## BaMgSbF [#129]
G₀W₀@r2SCAN, before the exciton results
theoretical Eg (G0W0, no excitonic correction): 2.26 eV

## Ba3In2O5Cl2 [#139]
G₀W₀@r2SCAN, before the exciton results
theoretical Eg (G0W0, no excitonic correction): 3.43 eV